| Crystal | Symmetry | Theory | Unit cell volume [Å³] | Number of formula units Z |
|---|---|---|---|---|
| BeBaAsH | P3m1 | SCAN+rVV10 | 73.13 | 1 |